DFT results

intermetallic LuCdIn₂ in P4/mmm (element: Cd) was studied in r2SCAN, harmonic, at constant volume, where its molar heat capacity at constant volume at 298 K (harmonic, r²SCAN) equals 98.0 J/(mol K).
Within r2SCAN, harmonic, at constant volume, ScNiSi₂ (scandium nickel silicide) in Cmcm (element: Ni) is found to have a molar heat capacity at constant volume at 298 K (harmonic, r²SCAN) of 86.8 J/(mol K).
Within r2SCAN+rVV10, harmonic, at constant volume, Cu₂MoSe₄ (copper molybdenum selenide) in I4̄2m is found to have a molar heat capacity at constant volume at 298 K (harmonic, r²SCAN) of 163.1 J/(mol K).
Within r2SCAN, harmonic, at constant volume, B1 Eu1 N1 in Cmcm is found to have a molar heat capacity at constant volume at 298 K (harmonic, r²SCAN) of 56.4 J/(mol K).